Computed values

RuNa₃O₄ (space group P2/c) by r2SCAN → cell volume V 185.3 Å³, number of formula units Z 2, volume per atom 11.58 Å³
telluronevskite (Bi₃TeSe₂) (space group P-3m1) by r2SCAN+D4 → unit cell volume (12 atoms) 383.5 Å³, volume per atom 31.96 Å³
RbAc₂IrO₈ (space group P2/m) by r2SCAN → unit cell volume (Z = 1) 177.5 Å³, volume per atom 14.79 Å³
Cu₄Zr₂As₅ (space group I4/mmm) by r2SCAN → unit cell volume 361.5 Å³, number of atoms in the cell 22
CsSb₂Se₆ (space group Fd-3m) by CHGNet 0.3.0 (machine-learned potential) → volume of the conventional unit cell (Z = 8) 2450 Å³, volume per atom 34.02 Å³
AuMgNa₄ (space group I422) by WC → cell volume 332.8 Å³, number of formula units Z 2
Sn₃CdS₄ (space group R-3m) by PET-OMAD-S (machine-learned potential) → unit cell volume (hexagonal axes) 1086 Å³, number of atoms in the cell 48
Ag₇ZnLa₂ (space group Amm2) by PET-OMat-S (machine-learned potential) → unit-cell volume 457.7 Å³, number of atoms in the cell 20
Ti₄GeN₂ (space group Cmcm) by r2SCAN → conventional cell volume (28 atoms) 344.7 Å³
SnBi₂CaO₈ (space group P2) by r2SCAN → unit-cell volume 159.0 Å³, number of formula units Z 1
C₁₄H₁₁F₂N₃S (space group P-1) by r2SCAN+rVV10 → cell volume V 613.2 Å³, number of formula units Z 2
Al₃Hf₅ (space group P6₃/mcm) by r2SCAN → unit cell volume 321.9 Å³, number of formula units Z 2
BeCaO₂ (space group I-42d) by r2SCAN+rVV10 → unit cell volume (16 atoms) 160.0 Å³
chalcopyrite GaCuS₂ (space group I-42d) by PBE → unit cell volume 306.1 Å³, number of atoms in the cell 16
BaRh2GeP (space group I4mm) by optB88-vdW → volume of the unit cell (10 atoms) 209.2 Å³
FeTaAs (space group P-62m) by HSE06 (remark: doubtful: it relaxed to a cell whose proportions differ from the given one's by over 8%) → cell volume V (9 atoms) 130.8 Å³
TiHfSnPbO₆ (space group F-43m) by PBE → cell volume V 528.9 Å³, number of formula units Z 4, volume per atom 13.22 Å³
VAlSr₂O₆ (space group Fm-3m) by r2SCAN → cell volume (Z = 4) 438.6 Å³
Heusler AlMn₂V by MACE-MPA-0 (machine-learned potential) → volume of the unit cell 194.7 Å³, number of atoms in the cell 16
In4N3P (space group Cc) by GFN1-xTB (tight binding) → unit-cell volume (32 atoms) 627.2 Å³, volume per atom 19.60 Å³
InB2NSb2 (space group Cm) by MACE-MPA-0 (machine-learned potential) → unit cell volume (Z = 2) 221.6 Å³
ordered BSe₀.₅S₀.₅ (space group Pmn2₁) by r2SCAN+rVV10 → cell volume V 112.7 Å³, number of atoms in the cell 8
PbSn₈ (space group I4/mmm) by r2SCAN → cell volume 500.4 Å³, number of formula units Z 2, volume per atom 27.80 Å³
fct PtFe by r2SCAN → unit-cell volume (2 atoms) 27.81 Å³